Calculated properties

r²SCAN predicts that Y2ScCuAl3Ge2 (Amm2) has a nearest neighbours (Cu–Al) of 2.57 Å, a nearest neighbours (Al–Ge) of 2.67 Å, a nearest neighbours (Sc–Cu) of 2.69 Å and a nearest neighbours (Y–Cu) of 2.84 Å.

r2SCAN+rVV10 with HSE06 band edges predicts that a film of Sr4P2O (001) [I4/mmm] on AlGa3N4 (010) [Cm] [wurtzite (11-20)] has a valence offset (film less substrate) of 1.65 eV and a conduction offset (film less substrate) of -0.17 eV.